K3NaHg2F9 (P-3m1) was studied in r2SCAN, where its N(EF) with SOC equals 0.17 per eV per atom.
Within HSE06, TaMoVCrC2 (P4mm) (-2% uniaxial strain along [110]) is found to have a lowest q = 0 optical phonon frequency ν_opt (minus sign if imaginary) of 148.3 cm^-1.